Simulation summary

crystal  space group  system  functional  result
BeLu$_{2}$Si  P2$_{1}$/m  -  r2SCAN  B$_{0}$ 84 GPa
Ca2Pd3Al5  Ibam  -  r2SCAN  optical dielectric constant (real part, 633 nm) -10; optical dielectric constant (imaginary part, 633 nm) 14
MnCaO$_{2}$  P2$_{1}$/m  -  r2SCAN+U  largest magnetic moment from the spin density integrated over an atomic sphere 4.27 Bohr magnetons
TiRhPtCu  F-43m  -  r2SCAN  calculated fundamental gap including spin–orbit effects 0.00 eV
Ca$_{2}$GeN$_{2}$  Cmce  -  r2SCAN  number of electrons in occupied 4s states per Ge atom 1.3; centroid of the occupied Ge 4s PDOS (E$_{F}$ = 0) -9.05 eV; number of electrons in occupied 4p states per Ge atom 2.1; centroid of the occupied Ge 4p PDOS (E$_{F}$ = 0) -3.67 eV; number of electrons in occupied 2p states per N atom 4.6; centroid of the occupied N 2p PDOS (E$_{F}$ = 0) -2.62 eV
CaTiB$_{2}$O$_{6}$  R$\bar{3}$  -  HSE06  calculated smallest direct gap 4.91 eV
TiMg$_{3}$SrN$_{4}$  I4$_{1}$/a  Nb substitutional on Ti (Nb$_{\mathrm{Ti}}$)  r2SCAN with HSE06 band edges  0–0 transition energy for hole capture starting from charge state 0 2.89 eV; lattice reorganization energy λ (h⁺ capture, initial q = 0) 0.78 eV; average vibrational quantum for hole capture by a center of charge 0 71 meV; Huang–Rhys factor S (lower bound, hole capture, q = 0) 11.0; peak emission energy E$_{em}$ for hole capture at charge 0 (if radiative) 2.11 eV
HgCdTe$_{2}$(100) [P$\bar{4}$m2] [zincblende (110)]/AlGaAs$_{2}$(112) [P$\bar{4}$m2] [zincblende (110)]  -  -  r2SCAN+rVV10  W$_{sep}$ 0.51 J/m^2; shortest film–substrate distance 2.50 angstrom; interface dipole potential -0.04 eV